DFT results

## Y-Mg compound Y2Mg17 (#166)
DFT-r2SCAN results
energy of formation: -0.03 eV/atom

## MnFeZn4 (P4/mmm)
DFT-r2SCAN results
energy of formation: -0.03 eV/atom

## Sr-Sn-Bi compound Sr3Sn2Bi4 (#15)
r2SCAN+rVV10 results
energy of formation: -0.62 eV/atom

## lanthanum cobalt germanide La2CoGe (#11)
DFT-r2SCAN results
energy of formation: -0.42 eV/atom

## strontium yttrium fluoride SrY2F8 (#5)
DFT-r2SCAN results
energy of formation: -4.37 eV/atom

## NbMo (Imma)
RPA@r2SCAN results
energy of formation: -0.11 eV/atom

## C5H2N4 (#29)
r2SCAN+rVV10 results
energy of formation: 0.28 eV/atom

## CsTiPSe5 (#2)
r2SCAN+rVV10 results
energy of formation: -0.92 eV/atom

## BeZn5S4Te2 (#8)
PBEsol+D3(BJ) results
remark: doubtful: it includes the strain energy of another functional's geometry
energy of formation: -0.63 eV/atom

## ZrMoWO8 (P3m1)
r2SCAN+D3(BJ) results
remark: doubtful: it relaxed to a cell whose proportions differ from the given one's by over 8%
energy of formation: -2.61 eV/atom

## Sc3TaIr4 (I4/mmm)
DFT-r2SCAN results
energy of formation: -0.93 eV/atom

## NaCuIn2Se2Te2 (C2)
PBEsol+D3(BJ) results
remark: doubtful: it includes the strain energy of another functional's geometry
energy of formation: -0.36 eV/atom